With r2SCAN+D4, we obtain for AlGeTe in R-3m an E_form of -0.33 eV/atom. With HSE06, we obtain for chalcopyrite BeSiN2 in I-42d a calculated minimum direct energy gap of 4.87 eV, a crystallographic density D_x of 3.27 g/cm^3 and a decomposition energy (negative if stable) of -137 meV per atom. In experiments on BeSiN2 (wurtzite, P63mc), the density is 3.24 g/cm³ (X-ray density). With r2SCAN, we obtain for Ca3Mg2Sb2Te2 in R-3m a calculated band gap of 1.53 eV. Calculations on ScMgAuZn in F-43m with r2SCAN yield a calculated band gap of 0.00 eV. With r2SCAN+rVV10, we obtain for vacancy-ordered double perovskite Rb2PtBr6 a m*_DOS,e of 0.98 m_e, a minimum directional electron effective mass of 0.49 m_e, an electron effective mass in the heaviest direction of 0.49 m_e, an interband spacing to the next-higher band at the electron band edge of 1.25 eV, a hole DOS mass of 5.67 m_e and a hole effective mass in the lightest direction of 1.44 m_e. With r2SCAN+rVV10, we obtain for Rb3SeS2 in P-62m a magnetization M of 0.00 μB per atom. Calculations on cuprite (Cu2O) with PBEsol yield a wavenumber of the lowest-lying optical phonon at the Brillouin zone centre (negative if imaginary) of 64.70 cm^-1 and a double refraction (n_e − n_o) of 0.000. With r2SCAN+rVV10, we obtain for CsZnAs in P6_3/mmc a crystallographic density D_x of 5.03 g/cm^3, a decomposition energy (negative if stable) of -74 meV per atom and a cohesive energy per atom of 2.41 eV/atom. With PBEsol, we obtain for RuIr in P-3m1 a lattice parameter a of 2.709 Å, a cell parameter along the c axis of 8.623 Å, a crystallographic density D_x of 17.77 g/cm^3 and an avg. NN distance r_NN of 2.628 Å. Calculations on Ba4CuRuO8 in C2/m with r2SCAN yield a calculated band gap of 0.00 eV. Calculations on HgCdO2 in C2/m with r2SCAN yield a calculated minimum direct energy gap of 0.96 eV. With r2SCAN, from the optical spectrum, we obtain for Li2Mg2AgGa5 in P4_2/m an ω_p,intra of 6.26 eV. With r2SCAN, we obtain for Tl4Cu2Fe4O9 in C2 a maximum on-site magnetic moment of 3.53 μ_B, a saturation magnetization of 0.00 T and a lowest energy among non-FM spin configurations, referenced to FM of -386.9 meV per magnetic atom. With PBEsol, we obtain for 2H-CuGaO2 in P63/mmc a wavenumber of the lowest-lying optical phonon at the Brillouin zone centre (negative if imaginary) of 51.45 cm^-1, a lattice thermal conductivity at 300 K, averaged over x, y and z of 26.53 W m⁻¹ K⁻¹, a 300 K lattice thermal conductivity (LTC) transverse to the c axis of 20.26 W m⁻¹ K⁻¹, a κ_L along the c axis at 300 K of 39.08 W m⁻¹ K⁻¹ and a Tr(κ_L)/3 at 300 K with zero isotopic mass variance of 27.02 W m⁻¹ K⁻¹. With G₀W₀@r2SCAN, we obtain for MnSO4 in I-42m (start: r²SCAN) a fundamental gap from single-shot GW on top of r²SCAN of 7.44 eV, a smallest same-spin direct gap from G0W0 on top of r²SCAN of 7.89 eV, a spin splitting of the conduction band edge (r2SCAN+G0W0) of 0.00 eV and a quasiparticle spin splitting of the VB edge in r²SCAN-based G_0W_0 of 0.00 eV. Calculations on an ultrathin sheet of MoVS4 in Pmma (number of layers: 1) with PBE+D3(BJ) yield a cleaving energy of 0.58 J m-2.